formula & symmetry & case & functional & remark & result \\
\hline
trigonal AgNaSe$_{3}$Ti & #162 & - & hybrid DFT (HSE06) & - & computed band gap 1.25 eV \\
orthorhombic Cl$_{5}$Cs$_{2}$HgK & #36 & - & r2SCAN+rVV10 & - & energy above hull 37 meV/atom; cohesive energy 2.92 eV/atom; density 3.83 g/cm³; formation energy with spin-orbit coupling -1.826 eV/atom \\
monoclinic AgSbSnTe$_{3}$ & #11 & - & r2SCAN+rVV10 & - & electron density of states mass 1.4 m_e; effective density of conduction states at 300 K 4.2e+19 per cm³; distance to the next conduction band 0.00 eV; hole mass 0.29 m_e; hole density of states mass 1.0 m_e; effective density of valence states at 300 K 2.7e+19 per cm³ \\
tetragonal CuHfLa & #129 & - & DFT (r2SCAN) & - & states at the Fermi level per eV per atom of its element (La 5d) 1.23; states at the Fermi level per eV per atom of its element (La 4f) 0.13; states at the Fermi level per eV per atom of its element (Hf 5d) 0.67; states at the Fermi level per eV per atom of its element (Cu 3d) 0.10 \\
tetragonal NaO$_{4}$Os & #88 & - & DFT (r2SCAN) & - & largest spin moment within a sphere 0.29 μB \\
Mn2Ga5 & P4/mbm & (310) surface, ending in Ga over Mn & DFT (r2SCAN) & - & outer atoms move out from slab middle (Ga) 0.34 Å \\
monoclinic B$_{2}$Ba$_{2}$CoO$_{6}$ & #12 & - & r2SCAN+U & - & mean on site force constant (Ba) 121 N/m; mean on site force constant (Co) 143 N/m; mean on site force constant (B) 583 N/m; mean on site force constant (O) 278 N/m \\
orthorhombic CoPdZr$_{2}$ & #38 & - & DFT (r2SCAN) & - & largest spin moment within a sphere 1.12 μB \\
cubic CaMo$_{2}$O$_{4}$ & #227 & - & G0W0 from HSE06 & - & least direct gap within one spin by G0W0 from HSE06 3.48 eV; splitting of the conduction edge between the spins by G0W0 from HSE06 0.00 eV; band gap by G0W0 from HSE06 3.39 eV; splitting of the valence edge between the spins by G0W0 from HSE06 0.00 eV \\
C6O2F4 & P21/c & (100) surface & r2SCAN+rVV10 & - & surface energy 0.10 J/m² \\
rhombohedral AcRb$_{4}$Te$_{8}$U$_{3}$ & #166 & - & r2SCAN+rVV10 & - & mean Bader charge (Rb) 0.78 e; mean Bader charge (Ac) 1.90 e; mean Bader charge (U) 1.73 e; mean Bader charge (Te) -1.28 e \\
paracostibite cobalt antimony sulfide & - & - & r2SCAN shifted to the HSE06 gap & - & computed onset above band gap 0.25 eV; onset of direct absorption at 10 per μm 1.86 eV; direct absorption at 589 nm 24 per μm; efficiency of an ideal solar cell 0.5 μm thick by direct absorption 26.6 % \\
hexagonal CoN$_{3}$Sr$_{3}$ & #176 & - & r2SCAN+U and HSE06 & - & static dielectric constant 13.8 \\
orthorhombic Fe$_{2}$Ni$_{3}$Rh & #65 & - & DFT (r2SCAN) & - & plasma frequency 5.30 eV; rms Fermi velocity 4.44 ×10⁵ m/s; resistivity times mean free path 10.1 ×10⁻¹⁶ Ω m²; lowest plasma frequency 4.90 eV; highest plasma frequency 5.75 eV; resistivity times mean free path along best axis 8.27 ×10⁻¹⁶ Ω m² \\
Cu3Si & I4/mmm & (101) surface, ending in half a plane of Cu over Si, Cu and Cu & DFT (r2SCAN) & - & tensile surface stress averaged over directions 1.1 N/m \\
monoclinic ClCuSe$_{2}$ & #14 & - & r2SCAN+SOC & The undoped crystal's own electrons and holes change the coefficient by 10 μV/K or more up to 10¹⁸ per cm³ at 600 K and up to 10¹⁹ at 900 K, and the second set's often at heavier doping and lower temperature too. Those values, of which some even have their sign reversed, hang on the gap, and on giving electrons and holes the same relaxation time. r2SCAN usually makes a gap too narrow & undoped Seebeck coefficient (best conducting, 600 K) -285 μV/K; undoped Seebeck coefficient (best conducting, 900 K) -250 μV/K; undoped Seebeck coefficient (second, 900 K) -278 μV/K; undoped Seebeck coefficient (third, 600 K) -222 μV/K \\